Calculated properties

Task: estimate the r²SCAN+U result for MgV4O10 (space group P-1).
Answer: conventional cell volume (Z = 2) 378.9 Å³